Calculated properties

Formula  Space group  Theory  Remark  Result
rock-salt CsCl  -  GGA-PBEsol  -  volume of the conventional unit cell 328.7 Å³; number of formula units Z 4
AgAlSSe  Cc  GGA-PBEsol  -  volume of the conventional unit cell (16 atoms) 356.4 Å³
PtAl  P4/nmm  r2SCAN+SOC  -  volume of the conventional unit cell 58.92 Å³; number of atoms in the cell 4; volume per atom 14.73 Å³
CaPdPb₄  Cmcm  PET-OMat-S (machine-learned potential)  -  volume of the conventional unit cell (24 atoms) 687.0 Å³
pyrite-type MgO₂  -  PBEsol+D3(BJ)  -  volume of the conventional unit cell 111.2 Å³; number of formula units Z 4
fcc Au  -  SevenNet-l3i5 (machine-learned potential)  -  volume of the conventional unit cell 72.52 Å³; number of atoms in the cell 4
ZrTiGa  P6₃/mmc  r²SCAN  -  volume of the conventional unit cell 107.7 Å³; number of formula units Z 2
Cu₂TaNbO₆  C2/m  HSE  -  volume of the conventional unit cell (40 atoms) 564.2 Å³; volume per atom 14.10 Å³
Ta₂Au  Fmmm  PET-OMat-S (machine-learned potential)  -  volume of the conventional unit cell 215.2 Å³; number of formula units Z 4
HfCoNiSi2  I-4m2  vdW-DF-cx  doubtful  volume of the conventional unit cell 133.4 Å³; number of formula units Z 2
Ru₃Pt₂  P6₃/mmc  r²SCAN  -  volume of the conventional unit cell 142.4 Å³; number of formula units Z 2; volume per atom 14.24 Å³
Zr₃Ni₄Si₄  Immm  GGA-PBEsol  -  volume of the conventional unit cell (22 atoms) 307.2 Å³